CuZnRuO4 [Imma] | r²SCAN | stiffness coefficient c11 266 GPa | stiffness coefficient c12 117 GPa | stiffness coefficient c13 141 GPa | stiffness coefficient c22 294 GPa | stiffness coefficient c23 120 GPa | stiffness coefficient c33 216 GPa
Al₃GaZn₂ [C2/m, #12] | r²SCAN | stiffness coefficient c46 -0.7 GPa
Pd₃Ge [Cmcm, #63] | r²SCAN | stiffness coefficient c11 160 GPa | stiffness coefficient c12 152 GPa | stiffness coefficient c13 144 GPa | stiffness coefficient c22 210 GPa | stiffness coefficient c23 146 GPa | stiffness coefficient c33 242 GPa
CaIn2SnO6 [R3] | r²SCAN | stiffness coefficient c15 8.9 GPa
NbZr₂Mg₃N₆ [C2/m, #12] | r²SCAN | stiffness coefficient c46 35.1 GPa
La2IrZn2 [C2/m] | r²SCAN | stiffness coefficient c46 3.6 GPa
ZnTiN2 [I-42d] | r²SCAN | stiffness coefficient c11 223 GPa | stiffness coefficient c12 139 GPa | stiffness coefficient c13 148 GPa | stiffness coefficient c33 234 GPa | stiffness coefficient c44 87.6 GPa | stiffness coefficient c66 79.5 GPa
Ca₂SrBa₃Te₆ [C2/m, #12] | r2SCAN+rVV10 | stiffness coefficient c11 80.5 GPa | stiffness coefficient c12 12.8 GPa | stiffness coefficient c13 14.6 GPa | stiffness coefficient c22 61.7 GPa | stiffness coefficient c23 32.2 GPa | stiffness coefficient c33 60.7 GPa
C₁₂H₁₁NO₃ [P-1, #2] | r2SCAN+rVV10 | stiffness coefficient c45 1.6 GPa | stiffness coefficient c46 2.0 GPa | stiffness coefficient c56 -0.3 GPa
monoclinic double perovskite NbSmSr₂O₆ | r²SCAN | stiffness coefficient c11 225 GPa | stiffness coefficient c12 117 GPa | stiffness coefficient c13 87.3 GPa | stiffness coefficient c22 237 GPa | stiffness coefficient c23 80.7 GPa | stiffness coefficient c33 253 GPa
Y3Ga2Sn2 [Immm] | r²SCAN | stiffness coefficient c44 35.5 GPa | stiffness coefficient c55 37.2 GPa | stiffness coefficient c66 70.8 GPa
NiNdB₅O₁₀ [P2₁/c, #14] | r2SCAN+U | stiffness coefficient c44 111 GPa | stiffness coefficient c55 90.1 GPa | stiffness coefficient c66 95.8 GPa | stiffness coefficient c15 41.6 GPa | stiffness coefficient c25 10.7 GPa | stiffness coefficient c35 3.2 GPa